Calculated properties

formula, symmetry, method, cell volume per atom [Å3/atom]
Zn₂AuMgGe, I4mm, r2SCAN, 17.6